Crystal, Space group, Case, Method, Substitutional energy [eV]
Mg2GeO4, "Fd-3m, No. 227", "Pb_Ge center, 1-in-8 replacement", HSE06, 3.48
MgPt4Zn3 intermetallic, "I4/mmm, No. 139", "Sn_Zn center (next to 4 Mg and 8 Pt), 1-in-15 replacement", HSE06, 0.20